DFT results

Fe₂O₃Se₂Sm₂ [I4/mmm, No. 139] by r2SCAN → field gradient Vzz (Fe) 7.46 ×10²¹ V/m², field gradient's asymmetry (Fe) 0.46, field gradient Vzz (Se) -2.78 ×10²¹ V/m², field gradient's asymmetry (Se) 0.00